Calculated properties

AlMn<sub>2</sub>Ti<sub>2</sub>Li [C2/m]
functional: r2SCAN meta-GGA
volume of the unit cell (12 atoms): 185.8 Å³

NiFe<sub>2</sub>OsB<sub>4</sub> [Pm]
functional: DFT (PBE)
volume of the unit cell: 68.62 Å³
number of formula units Z: 1

ζ-V<sub>4</sub>C<sub>3</sub>
functional: r²SCAN+D3(BJ)-ATM
volume of the unit cell (hexagonal axes, Z = 3): 202.4 Å³

MgInAlTe4 [I-4]
functional: HSE06 hybrid DFT
volume of the unit cell: 486.0 Å³
number of atoms in the cell: 14

Sn<sub>2</sub>TiSe<sub>6</sub> [C2/m]
functional: r²SCAN+D3(BJ)
volume of the unit cell: 452.2 Å³
number of formula units Z: 2

Al2Ga2AsPSb2 [Pm]
functional: r2SCAN meta-GGA
volume of the unit cell: 202.2 Å³
number of atoms in the cell: 8

AlGa<sub>3</sub>In<sub>2</sub>P<sub>6</sub> [Cm]
functional: r2SCAN meta-GGA
volume of the unit cell (24 atoms): 490.7 Å³

Ga<sub>2</sub>Gd [P6/mmm]
functional: DFT (PBE)
volume of the unit cell (3 atoms): 65.01 Å³